Calculated properties

Ti2Fe4SnC in P4/mmm by DFT-PBE → conventional cell volume 95.99 Å³, number of atoms in the cell 8
LaPd4CuGa2 in R-3m by DFT-r2SCAN → conventional cell volume (hexagonal axes, 24 atoms) 414.5 Å³, volume per atom 17.27 Å³
K2CuIrH6 in P-3m1 by TPSS → conventional cell volume 141.9 Å³, number of atoms in the cell 10
Na2TcCl2F4 in C2/m by DFT-r2SCAN → conventional cell volume (18 atoms) 317.3 Å³, volume per atom 17.63 Å³
Sr2Pd3ZnGe4 (strontium palladium zinc germanide) in P-4m2 by MS1 → conventional cell volume 196.6 Å³, number of formula units Z 1
VOF in P21 by r2SCAN+U → conventional cell volume 197.8 Å³, number of atoms in the cell 18, volume per atom 10.99 Å³
intermetallic Ti2MoPd in P4/mmm by HISS → conventional cell volume 62.11 Å³, number of atoms in the cell 4
Y8PtAs3Te4 in R-3m by r2SCAN+rVV10 → conventional cell volume (hexagonal axes) 1289 Å³, number of atoms in the cell 48, volume per atom 26.86 Å³
Mn3V2P4 (manganese vanadium phosphide) in P63/mmc by DFT-PBE → conventional cell volume 254.0 Å³, number of formula units Z 2, volume per atom 14.11 Å³
intermetallic Ir3Rh3Pt2Al8 in Fmm2 by DFT-PBEsol → conventional cell volume (64 atoms) 866.5 Å³, volume per atom 13.54 Å³
Bi2Ir3Te9 (bismuth iridium telluride) in Cmcm by DFT-r2SCAN → conventional cell volume 1655 Å³, number of atoms in the cell 56, volume per atom 29.56 Å³
In4BiSb2Se in I-42m by BEEF-vdW → conventional cell volume (16 atoms) 613.7 Å³, volume per atom 38.36 Å³